Computed values

| Formula | Space group | Method | Result |
|---|---|---|---|
| rubidium tribromide (RbBr$_3$) | R$\bar{3}$m | PBEsol | cell volume V (hexagonal axes) 612.4 Å³; number of atoms in the cell 12 |
| In$_{16}$OsNb$_{15}$O$_{48}$ | R3 | r2SCAN+rVV10 | cell volume V (hexagonal axes, 240 atoms) 3768 Å³ |
| Li$_4$Zn$_5$ | I4/mmm | r2SCAN | cell volume V 255.6 Å³; number of atoms in the cell 18 |
| TlScF$_4$ | P4/mmm | PET-MAD-S 1.6 (machine-learned potential) | cell volume V 106.8 Å³; number of formula units Z 1 |